DFT results

rock-salt sodium bromide (Fm-3m) by r²SCAN+rVV10 shifted to the HSE06 gap => energy at which direct absorption first reaches 10 per micrometre 6.24 eV, coefficient of direct absorption for 589 nm light 0.00 per μm, η_max of an ideal 0.5 μm thick solar cell (direct transitions only) 0.0 %
CdCl6Cs2Mn (Fm-3m) by r²SCAN+U+rVV10 shifted to the HSE06 gap => energy at which direct absorption first reaches 10 per micrometre 4.88 eV, coefficient of direct absorption for 589 nm light 0.00 per μm, η_max of an ideal 0.5 μm thick solar cell (direct transitions only) 0.1 %
Li4RhIrO6 (C2) by r²SCAN shifted to the HSE06 gap => energy at which direct absorption first reaches 10 per micrometre 1.23 eV, η_max of an ideal 0.5 μm thick solar cell (direct transitions only) 28.5 %
Ba2GdO6Pa (Fm-3m) by r²SCAN shifted to the HSE06 gap => energy at which direct absorption first reaches 10 per micrometre 6.65 eV, coefficient of direct absorption for 589 nm light 0.00 per μm, η_max of an ideal 0.5 μm thick solar cell (direct transitions only) 0.0 %
AlF6Rb2Tl (Fm-3m) by r²SCAN shifted to the HSE06 gap => energy at which direct absorption first reaches 10 per micrometre 6.67 eV, coefficient of direct absorption for 589 nm light 0.00 per μm, η_max of an ideal 0.5 μm thick solar cell (direct transitions only) 0.0 %
Fr2I6Th (Fm-3m) by r²SCAN+rVV10 shifted to the HSE06 gap => energy at which direct absorption first reaches 10 per micrometre 4.20 eV, coefficient of direct absorption for 589 nm light 0.00 per μm, η_max of an ideal 0.5 μm thick solar cell (direct transitions only) 0.0 %
AsO6ScSr2 (Fm-3m) by r²SCAN shifted to the HSE06 gap => energy at which direct absorption first reaches 10 per micrometre 6.60 eV, coefficient of direct absorption for 589 nm light 0.00 per μm, η_max of an ideal 0.5 μm thick solar cell (direct transitions only) 0.0 %
Cs2KInH6 (Fm-3m) by r²SCAN shifted to the HSE06 gap => energy at which direct absorption first reaches 10 per micrometre 4.91 eV, coefficient of direct absorption for 589 nm light 0.00 per μm, η_max of an ideal 0.5 μm thick solar cell (direct transitions only) 0.3 %